Task: estimate the r2SCAN result for Ce2 Ge2 La1 Pd4 Si2 (Immm).
Answer: volume of the unit cell (Z = 2) 450.6 Å³

Q: What does rev-vdW-DF2 give for L12 Pt3Zn?
A: The volume of the unit cell is 60.02 Å³, the number of atoms in the cell is 4 and the volume per atom is 15.01 Å³.

Q: What does PET-MAD-S 1.6 (machine-learned potential) give for Ag1 O2 Y1 (P63/mmc)?
A: The cell volume is 131.9 Å³ and the number of formula units Z is 2.

Task: estimate the PBEsol result for Mg2 Pb1 Pt1 Sr1 (Fmm2).
Answer: volume of the conventional unit cell (Z = 4) 495.7 Å³ and volume per atom 24.79 Å³

Task: estimate the rev-vdW-DF2 result for Tl2MgTe2 (R-3m).
Answer: unit cell volume (hexagonal axes) 484.1 Å³ and number of formula units Z 3

Q: What does r2SCAN give for Ag8 In3 (C2/m)?
A: The unit cell volume (22 atoms) is 406.5 Å³.

Q: What does SevenNet-0 (machine-learned potential) give for YScAg4 (C2/m)?
A: The unit-cell volume (12 atoms) is 246.8 Å³.

Q: What does PBEsol give for Hf1 Mg1 O3 (P4mm)?
A: The unit cell volume (5 atoms) is 67.16 Å³.

Q: What does PBEsol give for zircon-type HoCrO4 (remark: doubtful)?
A: The unit cell volume is 311.4 Å³ and the number of formula units Z is 4.

Task: estimate the r2SCAN result for Cr2 K1 N1 O2 (R-3m).
Answer: conventional cell volume (hexagonal axes, 18 atoms) 198.0 Å³

Task: estimate the r2SCAN+rVV10 result for Te3 Ti2 (P21/m).
Answer: unit cell volume (10 atoms) 255.8 Å³ and volume per atom 25.58 Å³

Task: estimate the PW91 result for MgS (P63mc).
Answer: volume of the conventional unit cell (Z = 4) 189.5 Å³